DFT results

- VWMoMn (P42/mmc), -1% uniaxial strain along [001]: DFT (r2SCAN) lattice constant a 4.289 Å, lattice constant c 6.002 Å, density 11.60 g/cm³, mean distance to the nearest neighbour 2.617 Å, shortest distance from Mn to its first shell of neighbours 2.617 Å, longest distance from Mn to its first shell of neighbours 2.617 Å
- trigonal strontium silver selenide (SrAg2Se2) (P-3m1), holes: r2SCAN + SOC (remark: The undoped crystal's own electrons and holes change the coefficient by 10 μV/K or more up to 10¹⁸ per cm³ at 900 K, and the second set's often at heavier doping and lower temperature too. Those values hang on the gap, and on giving electrons and holes the same relaxation time. r2SCAN usually makes a gap too narrow. HSE06 gives these bands a gap of 1.39 eV) highest power factor over relaxation time (with a coefficient of at least 100 microvolt per K, 300 K) 8.3 ×10¹⁰ W/(m K² s)
- rhombohedral Pb3HgSe2Te2 (R3m): DFT (r2SCAN) mean electron effective mass 0.21 electron masses
- Cs4TlBr5 (I4): DFT (r2SCAN) (remark: without LO-TO splitting) highest zone-center phonon frequency 86 cm⁻¹